First-principles data

CdBeSeTe [Pmm2] by DFT-r2SCAN -> lowest optical phonon at the zone centre (negative if imaginary) 67.20 cm⁻¹
Mg2TiO4 [P4122], O vacancy, site 8d at 0.03 0.26 0.75 by DFT-HSE06 (remark: further charges may be stable) -> transition level above valence band (+2/+1) 3.80 eV, transition level below conduction band (+2/+1) 1.44 eV, transition level above valence band (+1/0) 4.05 eV, transition level below conduction band (+1/0) 1.18 eV